Simulation summary

| Formula | Space group | Theory | Result |
|---|---|---|---|
| Nb-1212 (Sr2GdCu2NbO8) | I4/mcm | DFT (r2SCAN) | in-plane (ab) hole effective mass 0.43 mₑ |
| Br1 O3 Rb1 U1 | P21/m | DFT (r2SCAN) | hole eff. mass (b direction) 2.6 mₑ; mh at 2° to [100] 5.7 mₑ; mh* (2° from c*) 49 mₑ |